At the r2SCAN level, Hf3Mn2Pd (P4/mmm) shows a cell volume V (Z = 1) of 98.05 Å³.